{"formula": "Ti3VMo", "sg": "P21/m", "xc": "r2SCAN", "theoretical VBM–CBM gap [eV]": 0.0}
{"formula": "C-type Sc2O3", "xc": "HSE06", "theoretical VBM–CBM gap [eV]": 5.7, "lab value": "band gap 5.7 eV"}
{"formula": "braunite Mn7SiO12", "xc": "HSE06", "theoretical VBM–CBM gap [eV]": 1.6}
{"formula": "HfTiFe4Al2", "sg": "No. 129", "case": "2/2 SL", "xc": "PBEsol", "theoretical VBM–CBM gap [eV]": 0.0}